With r2SCAN+rVV10 with HSE06 band edges, we obtain for WSeTe on PtTeSe (remark: unreliable, as it has next to no gap; this method failed a lab check: barrier for holes) a valence-band offset (PtTeSe minus WSeTe) of -0.771 eV.
With r2SCAN meta-GGA, we obtain for a neutral Cu-site vacancy in stannite-type CZGS (in the copper-rich limit) a defect formation enthalpy ΔH_f of 0.54 eV.
With r2SCAN+U, we obtain for Mn3(P2O7)2 [P-1, No. 2] a magnetization of 0.55 T.
Calculations on BaSrPbSi3O9 [P-1, No. 2] (temperature: 300) with HSE06 hybrid DFT yield a c-axis lattice thermal conductivity at room temperature from the Boltzmann transport equation with HSE06 of 1.76 W/m·K.